Computed values

Formula	Space group	Case	Theory	Result
PbNi2HfO6	R3	double counting: following, bands: r2scan, kelvin: 600	r2SCAN+DMFT at 600 K	relative DMFT spectral weight of the magnetic ions at the poorer gap edge (taken as 0 for no gap or a gap set by a wide band) 1 %
Y3NiAlS7	P63	double counting: following, bands: pbesol, kelvin: 600	PBEsol+DMFT at 600 K	relative DMFT spectral weight of the magnetic ions at the poorer gap edge (taken as 0 for no gap or a gap set by a wide band) 27 %
BeMn2F6	C2/c	-	r2SCAN+DMFT at 600 K	relative DMFT spectral weight of the magnetic ions at the poorer gap edge (taken as 0 for no gap or a gap set by a wide band) 0.00 %
Fe4Pt	I4/m	double counting: fixed, bands: r2scan, kelvin: 600	r2SCAN+DMFT at 600 K with a fixed double counting	relative DMFT spectral weight of the magnetic ions at the poorer gap edge (taken as 0 for no gap or a gap set by a wide band) 0.00 %
TiPtAl	P63/mmc	-	r2SCAN+DMFT at 600 K with a fixed double counting	relative DMFT spectral weight of the magnetic ions at the poorer gap edge (taken as 0 for no gap or a gap set by a wide band) 0.00 %
Co2ZnSi	P4/mmm	-	PBEsol+DMFT at 600 K with a fixed double counting	relative DMFT spectral weight of the magnetic ions at the poorer gap edge (taken as 0 for no gap or a gap set by a wide band) 0.00 %
MgNi6Ga	P4/mmm	double counting: fixed, bands: pbesol, kelvin: 600	PBEsol+DMFT at 600 K with a fixed double counting	relative DMFT spectral weight of the magnetic ions at the poorer gap edge (taken as 0 for no gap or a gap set by a wide band) 0.00 %
YMn2Si2	I4/mmm	double counting: fixed, bands: r2scan, kelvin: 600	r2SCAN+DMFT at 600 K with a fixed double counting	relative DMFT spectral weight of the magnetic ions at the poorer gap edge (taken as 0 for no gap or a gap set by a wide band) 0.00 %
Ga2VO4	Imma	-	PBEsol+DMFT at 600 K	relative DMFT spectral weight of the magnetic ions at the poorer gap edge (taken as 0 for no gap or a gap set by a wide band) 1 %
V2Ru3Si	P-3m1	double counting: fixed, bands: r2scan, kelvin: 600	r2SCAN+DMFT at 600 K with a fixed double counting	relative DMFT spectral weight of the magnetic ions at the poorer gap edge (taken as 0 for no gap or a gap set by a wide band) 0.00 %
CoPd3Ge2	P-62m	double counting: fixed, bands: pbesol, kelvin: 600	PBEsol+DMFT at 600 K with a fixed double counting	relative DMFT spectral weight of the magnetic ions at the poorer gap edge (taken as 0 for no gap or a gap set by a wide band) 0.00 %
Cr2ZnC	P63/mmc	double counting: fixed, bands: pbesol, kelvin: 600	PBEsol+DMFT at 600 K with a fixed double counting	relative DMFT spectral weight of the magnetic ions at the poorer gap edge (taken as 0 for no gap or a gap set by a wide band) 0.00 %
L12 CoPt3	-	double counting: fixed, bands: r2scan, kelvin: 600	r2SCAN+DMFT at 600 K with a fixed double counting	relative DMFT spectral weight of the magnetic ions at the poorer gap edge (taken as 0 for no gap or a gap set by a wide band) 0.00 %
Co3Ni4	I4/mmm	double counting: fixed, bands: pbesol, kelvin: 600	PBEsol+DMFT at 600 K with a fixed double counting	relative DMFT spectral weight of the magnetic ions at the poorer gap edge (taken as 0 for no gap or a gap set by a wide band) 0.00 %
Fe5Sn7	I4mm	-	r2SCAN+DMFT at 600 K with a fixed double counting	relative DMFT spectral weight of the magnetic ions at the poorer gap edge (taken as 0 for no gap or a gap set by a wide band) 0.00 %
FeCo2	P4/mmm	-	r2SCAN+DMFT at 600 K with a fixed double counting	relative DMFT spectral weight of the magnetic ions at the poorer gap edge (taken as 0 for no gap or a gap set by a wide band) 0.00 %; mean long-time local moment on iron in dynamical mean-field theory 2.29 μ_B